At the DFT-PBEsol level, Al3GaNPAs2 (space group Cm, no. 8) shows a cell volume V of 295.2 Å³, a number of formula units Z of 2 and a volume per atom of 18.45 Å³.

At the DFT-PBEsol level, Mn5B2 (space group C2/c, no. 15) shows a volume of the unit cell (Z = 4) of 254.4 Å³.